Calculations on As1 Br4 Fr2 I1 (I4mm) with DFT-r2SCAN yield a cell volume V (16 atoms) of 701.6 Å³ and a volume per atom of 43.85 Å³.